{"compound": "YNbO4", "space_group": "P2/c", "method": "LDA", "conventional cell volume [Å³]": 140.1, "number of atoms in the cell": 12}
{"compound": "barium nickel niobium oxide Ba2NiNbO6", "space_group": "Fm-3m, #225", "method": "PBE+U", "conventional cell volume [Å³]": 549.2, "number of atoms in the cell": 40}